DFT results

[HSE06] TiGeO₄ (Cmmm), temperature: 300: κ_ph at 300 K along the most thermally conductive direction, from the BTE at the HSE06 level = 26.87 W m⁻¹ K⁻¹, mean phonon thermal conductivity κ_ph at 300 K for isotopically pure material (Boltzmann transport, HSE06) = 19.34 W m⁻¹ K⁻¹, 4ph share of the total scattering rate of heat-carrying phonons at 300 K (HSE06 phonon BTE) = 6.8 %, Λ_50 at 300 K (phonon BTE, HSE06) = 25.2 nm, a-axis lattice thermal conductivity at 300 K (BTE, HSE06) = 14.15 W m⁻¹ K⁻¹, bb component of the lattice thermal conductivity tensor at 300 K (BTE with HSE06 force constants) = 16.13 W m⁻¹ K⁻¹
[HSE06] Sr₂Ta₂O₇ (Fd3̄m): κ_ph at 300 K along the most thermally conductive direction, from the BTE at the HSE06 level = 4.74 W m⁻¹ K⁻¹